Calculated properties

1. Y2ScAs2 (P4/mbm, no. 127): DFT (r2SCAN) (remark: metallic, and in good metals electrons carry most of the heat) B/G 1.61, longitudinal sound velocity vL 5.28 km s⁻¹, vt 3.08 km s⁻¹, Debye sound velocity vD 3.41 km s⁻¹, Debye temperature θD 359 K, κph,min 0.79 W m⁻¹ K⁻¹
2. Sr4O3F2 (C2/m): DFT (r2SCAN) B/G 2.13, longitudinal sound velocity vL 5.09 km s⁻¹, vt 2.74 km s⁻¹, Debye sound velocity vD 3.05 km s⁻¹, Debye temperature θD 341 K, κph,min 0.83 W m⁻¹ K⁻¹
3. ScZrAu2 (Pm, no. 6): DFT (r2SCAN) (remark: metallic, and in good metals electrons carry most of the heat) B/G 3.97, longitudinal sound velocity vL 3.94 km s⁻¹, vt 1.71 km s⁻¹, Debye sound velocity vD 1.93 km s⁻¹, Debye temperature θD 211 K, κph,min 0.55 W m⁻¹ K⁻¹
4. AuInS2 (P63/mmc): DFT (r2SCAN) B/G 3.97, longitudinal sound velocity vL 3.74 km s⁻¹, vt 1.63 km s⁻¹, Debye sound velocity vD 1.84 km s⁻¹, Debye temperature θD 190 K, κph,min 0.47 W m⁻¹ K⁻¹
5. Ni6Cu2N (Fm-3m, no. 225): DFT (r2SCAN) (remark: metallic, and in good metals electrons carry most of the heat) B/G 3.02, longitudinal sound velocity vL 5.92 km s⁻¹, vt 2.83 km s⁻¹, Debye sound velocity vD 3.19 km s⁻¹, Debye temperature θD 437 K, κph,min 1.4 W m⁻¹ K⁻¹
6. Ba3Ag2In4 (C2/m, no. 12): DFT (r2SCAN) (remark: metallic, and in good metals electrons carry most of the heat) B/G 1.78, longitudinal sound velocity vL 2.97 km s⁻¹, vt 1.68 km s⁻¹, Debye sound velocity vD 1.87 km s⁻¹, Debye temperature θD 176 K, κph,min 0.35 W m⁻¹ K⁻¹
7. MgHfF6 (Fm-3m, no. 225): DFT (r2SCAN) B/G 2.04, longitudinal sound velocity vL 5.73 km s⁻¹, vt 3.12 km s⁻¹, Debye sound velocity vD 3.48 km s⁻¹, Debye temperature θD 414 K, κph,min 1.1 W m⁻¹ K⁻¹
8. Mg3Rh4As (I4/mmm, no. 139): DFT (r2SCAN) (remark: metallic, and in good metals electrons carry most of the heat) B/G 1.90, longitudinal sound velocity vL 5.62 km s⁻¹, vt 3.13 km s⁻¹, Debye sound velocity vD 3.48 km s⁻¹, Debye temperature θD 427 K, κph,min 1.1 W m⁻¹ K⁻¹
9. Cu2InCrO4 (P-3m1, no. 164): r2SCAN+U B/G 3.11, longitudinal sound velocity vL 6.06 km s⁻¹, vt 2.88 km s⁻¹, Debye sound velocity vD 3.24 km s⁻¹, Debye temperature θD 417 K, κph,min 1.2 W m⁻¹ K⁻¹
10. NbRuPd (Cmcm): DFT (r2SCAN) (remark: metallic, and in good metals electrons carry most of the heat) B/G 3.76, longitudinal sound velocity vL 5.37 km s⁻¹, vt 2.38 km s⁻¹, Debye sound velocity vD 2.69 km s⁻¹, Debye temperature θD 322 K, κph,min 0.91 W m⁻¹ K⁻¹
11. Zr2Mn3Ni (R-3m, no. 166): DFT (r2SCAN) (remark: metallic, and in good metals electrons carry most of the heat) B/G 1.32, longitudinal sound velocity vL 5.58 km s⁻¹, vt 3.43 km s⁻¹, Debye sound velocity vD 3.78 km s⁻¹, Debye temperature θD 447 K, κph,min 1.1 W m⁻¹ K⁻¹
12. IrAsP (P2_1, no. 4): DFT (r2SCAN) B/G 1.48, longitudinal sound velocity vL 5.95 km s⁻¹, vt 3.55 km s⁻¹, Debye sound velocity vD 3.92 km s⁻¹, Debye temperature θD 460 K, κph,min 1.1 W m⁻¹ K⁻¹
13. Y5AsTe5 (C2/m, no. 12): r2SCAN+rVV10 (remark: metallic, and in good metals electrons carry most of the heat) B/G 1.58, longitudinal sound velocity vL 4.23 km s⁻¹, vt 2.48 km s⁻¹, Debye sound velocity vD 2.75 km s⁻¹, Debye temperature θD 263 K, κph,min 0.53 W m⁻¹ K⁻¹
14. CaTa3S6 (P6_3/mcm, no. 193): DFT (r2SCAN) (remark: metallic, and in good metals electrons carry most of the heat) B/G 1.56, longitudinal sound velocity vL 4.66 km s⁻¹, vt 2.74 km s⁻¹, Debye sound velocity vD 3.04 km s⁻¹, Debye temperature θD 329 K, κph,min 0.75 W m⁻¹ K⁻¹
15. Ti3TaFe2 (P4/mmm): DFT (r2SCAN) (remark: metallic, and in good metals electrons carry most of the heat) B/G 1.66, longitudinal sound velocity vL 5.06 km s⁻¹, vt 2.92 km s⁻¹, Debye sound velocity vD 3.24 km s⁻¹, Debye temperature θD 396 K, κph,min 1.0 W m⁻¹ K⁻¹
16. Y3Pd12Bi (P4/mmm, no. 123): DFT (r2SCAN) (remark: metallic, and in good metals electrons carry most of the heat) B/G 2.48, longitudinal sound velocity vL 4.50 km s⁻¹, vt 2.31 km s⁻¹, Debye sound velocity vD 2.58 km s⁻¹, Debye temperature θD 298 K, κph,min 0.76 W m⁻¹ K⁻¹
17. Co3PdPt4 (Cmmm): DFT (r2SCAN) (remark: metallic, and in good metals electrons carry most of the heat) B/G 2.26, longitudinal sound velocity vL 4.63 km s⁻¹, vt 2.44 km s⁻¹, Debye sound velocity vD 2.73 km s⁻¹, Debye temperature θD 338 K, κph,min 0.92 W m⁻¹ K⁻¹
18. Ba6RhPt2Au (R3, no. 146): DFT (r2SCAN) (remark: metallic, and in good metals electrons carry most of the heat) B/G 2.51, longitudinal sound velocity vL 2.48 km s⁻¹, vt 1.27 km s⁻¹, Debye sound velocity vD 1.42 km s⁻¹, Debye temperature θD 124 K, κph,min 0.24 W m⁻¹ K⁻¹
19. Ir3PtGa4 (P4/mmm, no. 123): DFT (r2SCAN) (remark: metallic, and in good metals electrons carry most of the heat) B/G 3.84, longitudinal sound velocity vL 4.45 km s⁻¹, vt 1.96 km s⁻¹, Debye sound velocity vD 2.21 km s⁻¹, Debye temperature θD 272 K, κph,min 0.80 W m⁻¹ K⁻¹
20. Au4In3Sb3 (P3m1, no. 156): DFT (r2SCAN) (remark: metallic, and in good metals electrons carry most of the heat) B/G 6.55, longitudinal sound velocity vL 3.03 km s⁻¹, vt 1.08 km s⁻¹, Debye sound velocity vD 1.23 km s⁻¹, Debye temperature θD 126 K, κph,min 0.34 W m⁻¹ K⁻¹
21. Sr2Ir3Sn (R-3m, no. 166): DFT (r2SCAN) (remark: metallic, and in good metals electrons carry most of the heat) B/G 2.56, longitudinal sound velocity vL 4.05 km s⁻¹, vt 2.05 km s⁻¹, Debye sound velocity vD 2.30 km s⁻¹, Debye temperature θD 250 K, κph,min 0.61 W m⁻¹ K⁻¹
22. Y3Mg3CuAuZn (P-6, no. 174): DFT (r2SCAN) (remark: metallic, and in good metals electrons carry most of the heat) B/G 2.26, longitudinal sound velocity vL 4.35 km s⁻¹, vt 2.29 km s⁻¹, Debye sound velocity vD 2.56 km s⁻¹, Debye temperature θD 271 K, κph,min 0.63 W m⁻¹ K⁻¹
23. Ti2SeS3 (R-3m, no. 166): r2SCAN+rVV10 B/G 1.95, longitudinal sound velocity vL 4.21 km s⁻¹, vt 2.32 km s⁻¹, Debye sound velocity vD 2.59 km s⁻¹, Debye temperature θD 281 K, κph,min 0.65 W m⁻¹ K⁻¹
24. Hf3Fe4P4 (Immm, no. 71): DFT (r2SCAN) (remark: metallic, and in good metals electrons carry most of the heat) B/G 1.92, longitudinal sound velocity vL 5.44 km s⁻¹, vt 3.02 km s⁻¹, Debye sound velocity vD 3.36 km s⁻¹, Debye temperature θD 416 K, κph,min 1.1 W m⁻¹ K⁻¹